r2SCAN, under hydrostatic pressure run on tetragonal ZnBeAlPN4 (I-4, #82) finished: bulk modulus under hydrostatic pressure = 215 GPa